We ran HSE06 hybrid DFT on SnTiO3 [R-3, No. 148] and found that its unit cell volume (hexagonal axes) is 520.5 Å³ and its number of atoms in the cell is 30.
When Co3Ta3B2P [P-62m, No. 189] is calculated with r2SCAN meta-GGA, the unit cell volume (Z = 2) is 207.0 Å³.
We ran PBE+U on Fe2Ba3O5 [Immm, No. 71] and found that its unit cell volume is 344.2 Å³ and its number of formula units Z is 2.
We ran DFT (PBEsol) on ZnAuNi2 [C2/m, No. 12] and found that its unit cell volume (8 atoms) is 101.1 Å³.
We ran DFT-LDA on ScB3N4 [P-6m2, No. 187] and found that its unit cell volume is 82.25 Å³ and its number of formula units Z is 1.
We ran PBE+D3(BJ) on W3LiS6 [P-3m1, No. 164] and found that its unit cell volume (Z = 1) is 161.3 Å³ and its volume per atom is 16.13 Å³.
When BiVNb2 [P42/mmc, No. 131] is calculated with r2SCAN meta-GGA, the unit cell volume (Z = 2) is 146.9 Å³ and the volume per atom is 18.36 Å³.
When CaSiN2 [Pbca, No. 61] is calculated with HSE06 hybrid DFT, the unit cell volume (Z = 16) is 771.8 Å³.
We ran PET-OMat-S (machine-learned potential) on Hg5CdSe6 [C2, No. 5] and found that its unit cell volume (24 atoms) is 687.0 Å³.
We ran r2SCAN meta-GGA on Ga2Al2La3 [Immm, No. 71] and found that its unit cell volume is 381.8 Å³, its number of atoms in the cell is 14 and its volume per atom is 27.27 Å³.
We ran B3LYP on GaNaGeS4 [I-4, No. 82] and found that its unit cell volume is 360.8 Å³ and its number of formula units Z is 2.
When La3Au3SbP2H3 [R3] is calculated with DFT (PBEsol), the unit cell volume (hexagonal axes) is 653.3 Å³ and the number of atoms in the cell is 36.
When MoZr3 [Imma, No. 74] is calculated with DFT (PBEsol), the unit cell volume (Z = 4) is 317.4 Å³.
We ran DFT (PBEsol) on RbSb [P212121] and found that its unit cell volume (16 atoms) is 669.0 Å³.
When TiZrHf2S8 [P2/m, No. 10] is calculated with r2SCAN+rVV10, the unit cell volume (12 atoms) is 261.1 Å³.
We ran DFT (PBEsol) on Mo4ZrSc [F-43m, No. 216] and found that its unit cell volume (24 atoms) is 424.5 Å³ and its volume per atom is 17.69 Å³.
When FeCrLa2O6 [P4/mmm, No. 123] is calculated with SevenNet-l3i5 (machine-learned potential) (remark: not the ground state), the unit cell volume is 122.2 Å³ and the number of formula units Z is 1.
When TaZr2C3 [Immm, No. 71] is calculated with DFT (PBEsol), the unit cell volume is 144.8 Å³, the number of atoms in the cell is 12 and the volume per atom is 12.06 Å³.
When rock-salt NaBr [Fm-3m] is calculated with DFT-LDA, the unit cell volume (Z = 4) is 194.3 Å³.
We ran r2SCAN+rVV10 on InK5Se4 [P21/c, No. 14] and found that its unit cell volume (40 atoms) is 1332 Å³.
We ran r2SCAN meta-GGA on MnCo2Ge [Fm-3m] and found that its unit cell volume (Z = 4) is 183.9 Å³.
When BaNiRhCu [R3m] is calculated with r2SCAN meta-GGA, the unit cell volume (hexagonal axes) is 251.2 Å³, the number of atoms in the cell is 12 and the volume per atom is 20.93 Å³.
When ThCrN2 [P4/nmm, No. 129] is calculated with r2SCAN meta-GGA, the unit cell volume is 106.7 Å³ and the number of formula units Z is 2.
When Cs2BaThS4 [P2/m] is calculated with r2SCAN+rVV10, the unit cell volume (Z = 1) is 270.2 Å³ and the volume per atom is 33.78 Å³.
We ran r2SCAN meta-GGA on Ag8TiSc [P4/m, No. 83] and found that its unit cell volume (Z = 1) is 172.6 Å³.
We ran r2SCAN+rVV10 on InKO2 [R-3m, No. 166] and found that its unit cell volume (hexagonal axes) is 171.6 Å³ and its number of formula units Z is 3.
We ran r2SCAN meta-GGA on GaZn2AgO4 [Pmn21, No. 31] and found that its unit cell volume (Z = 2) is 202.4 Å³.
We ran HSE06+D3 on Te2O5 [P21] and found that its unit cell volume is 190.3 Å³ and its number of formula units Z is 2.
When HoMg [Pm-3m] is calculated with r2SCAN meta-GGA, the unit cell volume is 53.84 Å³ and the number of formula units Z is 1.
When WNb3O8 [Cmmm, No. 65] is calculated with DFT (PBEsol) (remark: doubtful: the cell isn't fully relaxed), the unit cell volume is 275.8 Å³, the number of formula units Z is 2 and the volume per atom is 11.49 Å³.
We ran r2SCAN+rVV10 on Al3Tl2K2F13 [P2/m, No. 10] and found that its unit cell volume (20 atoms) is 300.0 Å³.
We ran r2SCAN+rVV10 on SiBi4Te7 [P-3m1, No. 164] and found that its unit cell volume (12 atoms) is 398.9 Å³.